Calculated properties

crystal, symmetry, method, remark, mixing energy relative to MgZnCd2Te4 and MgZnCd2Se4 in the Cm structure [meV/atom]
monoclinic Cd2ZnMgTeSe3, Cm, PBEsol+D3(BJ), doubtful: it includes the strain energy of another functional's geometry, 30.47